{"compound": "C6HCl4NO2", "space_group": "P-1", "method": "r²SCAN+rVV10", "volume of the unit cell [Å³]": 873.0, "number of atoms in the cell": 56, "volume per atom [Å³]": 15.59}
{"compound": "NaIn4Ru3O14", "space_group": "C2", "method": "r²SCAN", "volume of the unit cell [Å³]": 524.5, "number of formula units Z": 2, "volume per atom [Å³]": 11.92}
{"compound": "CaPd3Au2", "space_group": "R-3m", "method": "r²SCAN", "volume of the unit cell (hexagonal axes) [Å³]": 624.1, "number of formula units Z": 6}
{"compound": "TlMo3S3", "space_group": "P6_3/m", "method": "r²SCAN+rVV10", "volume of the unit cell [Å³]": 287.4, "number of atoms in the cell": 14, "volume per atom [Å³]": 20.53}
{"compound": "germanium phosphide (GeP)", "space_group": "C2/m", "method": "SevenNet-l3i5+D3(BJ) (machine-learned potential)", "volume of the unit cell (Z = 12) [Å³]": 454.2, "volume per atom [Å³]": 18.93}
{"compound": "InPd4Bi2Sb", "space_group": "Imm2", "method": "PET-MAD-S 1.6 (machine-learned potential)", "volume of the unit cell [Å³]": 344.3, "number of atoms in the cell": 16, "volume per atom [Å³]": 21.52}
{"compound": "AgMoO(PO4)", "space_group": "C2/c", "method": "r²SCAN+U", "volume of the unit cell [Å³]": 393.9, "number of formula units Z": 4}
{"compound": "Al2Se3", "space_group": "I41md", "method": "PBEsol", "volume of the unit cell (Z = 4) [Å³]": 543.9, "volume per atom [Å³]": 27.19}
{"compound": "Bi2Sb2S3Te3", "space_group": "Cm", "method": "PBEsol", "volume of the unit cell [Å³]": 575.0, "number of atoms in the cell": 20}
{"compound": "Be2CdZnS4", "space_group": "P3m1", "method": "r²SCAN", "volume of the unit cell [Å³]": 145.8, "number of formula units Z": 1}
{"compound": "NbPSe", "space_group": "Immm", "method": "PBE", "volume of the unit cell [Å³]": 211.8, "number of formula units Z": 4, "volume per atom [Å³]": 17.65}
{"compound": "silver carbonate (Ag2CO3)", "space_group": "P2_1/m", "method": "HSE06", "volume of the unit cell (12 atoms) [Å³]": 163.7}
{"compound": "YInGa2O6", "space_group": "R32", "method": "SevenNet-0 (machine-learned potential)", "volume of the unit cell (hexagonal axes, 30 atoms) [Å³]": 339.6}
{"compound": "bismuth chloride (BiCl3)", "space_group": "C2/m", "method": "PBE+D3(BJ)", "volume of the unit cell (16 atoms) [Å³]": 502.2}
{"compound": "PbGaF7", "space_group": "Imma", "method": "r²SCAN+rVV10", "volume of the unit cell (Z = 4) [Å³]": 542.2}
{"compound": "ordered Sn0.3Ge0.1Si0.6", "space_group": "R3m", "method": "optB88-vdW", "volume of the unit cell (hexagonal axes, 30 atoms) [Å³]": 757.8}
{"compound": "ZrTiSi4", "space_group": "P-1", "method": "PET-OMat-S (machine-learned potential)", "volume of the unit cell [Å³]": 188.6, "number of formula units Z": 2}
{"compound": "CsCl-type AuLi", "space_group": "Pm-3m", "method": "optB86b-vdW", "volume of the unit cell (Z = 1) [Å³]": 29.67}
{"compound": "PdIrGeSi", "space_group": "P4mm", "method": "SG4", "volume of the unit cell [Å³]": 57.99, "number of atoms in the cell": 4}
{"compound": "PbMg4SeTe4", "space_group": "R3m", "method": "PBEsol", "volume of the unit cell (hexagonal axes, Z = 3) [Å³]": 1017}
{"compound": "SnZn3Se3Te", "space_group": "R3m", "method": "PET-MAD-S 1.6 (machine-learned potential)", "volume of the unit cell (hexagonal axes, Z = 3) [Å³]": 656.7}
{"compound": "Sr2CuNpO6", "space_group": "C2/m", "method": "r²SCAN+U", "volume of the unit cell [Å³]": 276.2, "number of formula units Z": 2}
{"compound": "Mg2TiRh3", "space_group": "P-3m1", "method": "r²SCAN", "volume of the unit cell [Å³]": 87.24, "number of formula units Z": 1, "volume per atom [Å³]": 14.54}
{"compound": "GaV2O5", "space_group": "P-1", "method": "r²SCAN+U", "volume of the unit cell (Z = 6) [Å³]": 492.5, "volume per atom [Å³]": 10.26}
{"compound": "ZnAl3", "space_group": "C2/m", "method": "PET-MAD-S 1.6 (machine-learned potential)", "volume of the unit cell [Å³]": 125.9, "number of atoms in the cell": 8}
{"compound": "NbMoAs2", "space_group": "Imm2", "method": "LDA", "volume of the unit cell (Z = 2) [Å³]": 129.0}
{"compound": "NbGaAl2", "space_group": "I-4m2", "method": "r²SCAN", "volume of the unit cell (Z = 2) [Å³]": 124.8}
{"compound": "Cu2NiSn", "space_group": "Fm-3m", "method": "r²SCAN+rVV10", "volume of the unit cell [Å³]": 213.1, "number of formula units Z": 4}
{"compound": "Ta", "space_group": "Cccm", "method": "MACE-MPA-0 (machine-learned potential)", "volume of the unit cell [Å³]": 221.0, "number of atoms in the cell": 12, "volume per atom [Å³]": 18.42}
{"compound": "CdSiBi2", "space_group": "P-4m2", "method": "LDA", "volume of the unit cell (4 atoms) [Å³]": 105.1, "volume per atom [Å³]": 26.26}
{"compound": "MgLa2SiO6", "space_group": "C2/m", "method": "MACE-MPA-0 (machine-learned potential)", "volume of the unit cell (Z = 2) [Å³]": 226.2}
{"compound": "ordered Sn0.2Si0.3Ge0.5", "space_group": "Imm2", "method": "r²SCAN", "volume of the unit cell (20 atoms) [Å³]": 479.0}